1. TaWGe₂Si₂ (space group Amm2): GGA-PBEsol heat of formation -0.3 eV atom⁻¹
2. BeZnSi₂N₄ (space group I4̄): HSE06 heat of formation -1.0 eV atom⁻¹
3. CsRb2Au3 (space group P4/mmm): r²SCAN heat of formation -0.3 eV atom⁻¹
4. Co₂Ge₃S₈ (space group P4̄): r²SCAN heat of formation -0.4 eV atom⁻¹
5. CrGe₂F₆ (space group C2/c): r2SCAN+U+rVV10 heat of formation -2.3 eV atom⁻¹
6. alpha-copper(I) gallium oxide: revPBE heat of formation -1.2 eV atom⁻¹
7. Ag₃As₂O₈ (space group P1): r²SCAN heat of formation -0.7 eV atom⁻¹
8. ZrAuPO₅ (space group C2/c): HSE06 (remark: doubtful: it includes the strain energy of another functional's geometry) heat of formation -2.3 eV atom⁻¹
9. AgLi₃H₄Se₄ (space group P2): LDA (remark: doubtful: it includes the strain energy of another functional's geometry) heat of formation -0.5 eV atom⁻¹
10. SnGe₇C₄ (space group P3m1): GGA-PBEsol heat of formation 0.6 eV atom⁻¹
11. β-copper monochloride: r2SCAN+rVV10 heat of formation -0.6 eV atom⁻¹ [expt.: CuCl (zincblende, F-43m): formation enthalpy = -134.7 kJ/mol, or -0.698 eV/atom (298 K)]
12. K3Mg(CO3)(PO4) (space group Pmmn): r²SCAN heat of formation -2.4 eV atom⁻¹
13. C₁₀H₁₆Cl₃N₅Os (space group C2/c): r2SCAN+rVV10 heat of formation -0.2 eV atom⁻¹
14. TlNpTiCl6 (space group P-31c): r2SCAN+U heat of formation -1.9 eV atom⁻¹
15. RhRu₂ (space group C2/m): r²SCAN heat of formation 0.0 eV atom⁻¹
16. CoMg₁₄CaO₁₆ (space group P4/mmm): r2SCAN+U heat of formation -2.9 eV atom⁻¹